Computed values

formula & space group & method & remark & result \\
\hline
CsGaC2O6 & P-1, #2 & MACE-MPA-0 (machine-learned potential) & - & conventional cell volume (10 atoms) 141.9 Å³ \\
ZrNiAl-type YPdAl & - & r2SCAN & - & conventional cell volume 178.9 Å³; number of formula units Z 3; volume per atom 19.88 Å³ \\
Ta2Nb3P5 & P-6m2, #187 & PBE & - & conventional cell volume 160.4 Å³; number of formula units Z 1 \\
Y2SSe2 & Immm & PBEsol & - & conventional cell volume (Z = 2) 268.0 Å³ \\
HfZrN2 & C2/m, #12 & r2SCAN & - & conventional cell volume (16 atoms) 188.5 Å³ \\
BaNCOCl & P21/m, #11 & SevenNet-l3i5 (machine-learned potential) & - & conventional cell volume 202.7 Å³; number of atoms in the cell 10; volume per atom 20.27 Å³ \\
Zr6CoTl2 & P-62m, #189 & r2SCAN & - & conventional cell volume (Z = 1) 195.6 Å³ \\
Li9Bi2Sb & Immm, #71 & PBEsol & - & conventional cell volume 430.0 Å³; number of atoms in the cell 24 \\
zircon-type TmPO4 & - & r2SCAN & - & conventional cell volume (Z = 4) 275.3 Å³; volume per atom 11.47 Å³ \\
rock-salt RbCl & Fm-3m & CHGNet 0.3.0 (machine-learned potential) & - & conventional cell volume 299.2 Å³; number of formula units Z 4; volume per atom 37.40 Å³ \\
LiAlF4 & P21/c, #14 & r2SCAN & - & conventional cell volume (Z = 2) 116.0 Å³; volume per atom 9.670 Å³ \\
MnCoGa2 & Fm-3m, #225 & LDA & - & conventional cell volume 183.6 Å³; number of formula units Z 4; volume per atom 11.48 Å³ \\
WVS2Te2 & P3m1, #156 & PBE+D3(BJ) & - & conventional cell volume (Z = 1) 120.7 Å³ \\
WTeO6 & P4/mbm, #127 & PBEsol & - & conventional cell volume (Z = 2) 210.1 Å³; volume per atom 13.13 Å³ \\
K3FeO4 & Fmm2, #42 & r2SCAN+U & - & conventional cell volume (32 atoms) 548.2 Å³ \\
Mo2ZrSnS8 & P2/m, #10 & rev-vdW-DF2 & - & conventional cell volume 242.0 Å³; number of formula units Z 1 \\
ScSe2 & C2/m & r2SCAN & - & conventional cell volume (Z = 4) 293.6 Å³; volume per atom 24.47 Å³ \\
AlIn & Pm-3m, #221 & PET-OMat-S (machine-learned potential) & - & conventional cell volume (2 atoms) 45.49 Å³; volume per atom 22.75 Å³ \\
Pb2SSe & P4/mmm, #123 & rSCAN & - & conventional cell volume 111.4 Å³; number of atoms in the cell 4 \\
Ti2VCN2 & P-3m1 & PBE & doubtful & conventional cell volume 56.85 Å³; number of atoms in the cell 6 \\
TiLiAu & I4mm, #107 & SevenNet-0 (machine-learned potential) & not the ground state & conventional cell volume (6 atoms) 94.98 Å³ \\
ceria (CeO2) & - & MS2 & - & conventional cell volume (Z = 4) 158.7 Å³; volume per atom 13.23 Å³ \\
CdZnTe2 & R3m, #160 & MACE-MPA-0 (machine-learned potential) & - & conventional cell volume (hexagonal axes) 398.8 Å³; number of formula units Z 3 \\
Ga4N3Cl3 & Cm, #8 & PBE+D3(BJ) & - & conventional cell volume (Z = 2) 383.4 Å³ \\
GeSiN2O & Cm & PBEsol & - & conventional cell volume (Z = 4) 258.6 Å³ \\
CdPb4S3Se2 & I4/mmm & r2SCAN & - & conventional cell volume (Z = 2) 539.3 Å³ \\
LuLi3Ag2 & C2/m, #12 & PET-OMAD-S (machine-learned potential) & - & conventional cell volume (12 atoms) 221.6 Å³; volume per atom 18.46 Å³ \\
α-GeTe & R3m, #160 & r2SCAN & - & conventional cell volume (hexagonal axes) 167.7 Å³; number of atoms in the cell 6 \\
AcAgPb & P63mc, #186 & r2SCAN & - & conventional cell volume (6 atoms) 180.5 Å³ \\
In2GaAlO6 & Cm & MACE-MPA-0 (machine-learned potential) & - & conventional cell volume 250.5 Å³; number of formula units Z 2 \\
TaMoN2 & Pmma & TM & - & conventional cell volume (Z = 2) 82.68 Å³ \\
Au3Pd & Pmmn, #59 & r2SCAN & - & conventional cell volume (Z = 2) 135.2 Å³ \\